First-principles data

Crystal	Symmetry	Theory	Result
PbSnTe2	R3m	r²SCAN+rVV10	shear modulus μ 14.4 GPa; tensile modulus 37.2 GPa; ν 0.29; ρ 7.06 g cm⁻³; bulk modulus 28.5 GPa; universal anisotropy index A^U 0.68
Mg6Cu16Si7-type Nb6Ni16Ge7	-	r2SCAN	shear modulus μ 96.9 GPa; tensile modulus 253 GPa; ν 0.31; ρ 9.09 g cm⁻³; bulk modulus 218 GPa; universal anisotropy index A^U 0.00
YRh4In3	R-3m, #166	r2SCAN	shear modulus μ 54.7 GPa; tensile modulus 147 GPa; ν 0.34; ρ 10.2 g cm⁻³; bulk modulus 154 GPa; universal anisotropy index A^U 0.84
La2NiCu3Ga4	P-4m2, #115	r2SCAN	shear modulus μ 22.8 GPa; tensile modulus 63.5 GPa; ν 0.39; ρ 7.39 g cm⁻³; bulk modulus 94.8 GPa
LiNbF6	R-3, #148	r2SCAN	shear modulus μ 18.6 GPa; tensile modulus 37.2 GPa; ν 0.00; ρ 3.34 g cm⁻³; bulk modulus 9.5 GPa; universal anisotropy index A^U 1.9
CaNb2Ir2	I4/mmm, #139	r2SCAN	shear modulus μ 54.5 GPa; tensile modulus 147 GPa; ν 0.34; ρ 9.84 g cm⁻³; bulk modulus 156 GPa; universal anisotropy index A^U 0.13
CuHg2InS4	Pmn21	r2SCAN	shear modulus μ 20 GPa; tensile modulus 54 GPa
perovskite KCuF3	I4/mcm, #140	r2SCAN	shear modulus μ 31.3 GPa; tensile modulus 80.6 GPa; ν 0.29; ρ 4.00 g cm⁻³; bulk modulus 60.1 GPa; universal anisotropy index A^U 0.23